When AgIrCl2F4 (space group C2/m, no. 12) is calculated with r²SCAN, the E above hull is 0.0 meV per atom, the cohesive energy per atom is 3.29 eV/atom, the DOS at the Fermi level is 0.38 per eV per atom, the bare Sommerfeld coefficient is 7.20 mJ/(mol K²), the D_calc is 5.45 g cm⁻³ and the formation energy with SOC is -1.291 eV/atom.

We ran r²SCAN on YPd15Sn4 (space group P4/mmm, no. 123) and found that its E above hull is 2 meV per atom, its cohesive energy per atom is 4.51 eV/atom, its DOS at the Fermi level is 0.13 per eV per atom, its bare Sommerfeld coefficient is 6.2 mJ/(mol K²), its D_calc is 11.04 g cm⁻³ and its formation energy with SOC is -0.569 eV/atom.